DFT results

## Al2GeTe (I-42d, no. 122)
HSE06 with independent particles results
electronic permittivity by independent particles on HSE06's bands: 9.27
absorption coefficient at 248 nm on HSE06's bands: 140.14 per μm